r²SCAN predicts that intermetallic MgPd$_2$Al$_5$ [Immm] has a magnitude of e²qQ/h at the Pd site of 102 MHz and a highest Pd NQR frequency of 30.4 MHz.
r2SCAN+rVV10 gives Na2LiZnBr5 [Cmc21] a magnitude of e²qQ/h at the Zn site of 5.62 MHz and a highest Zn NQR frequency of 1.66 MHz.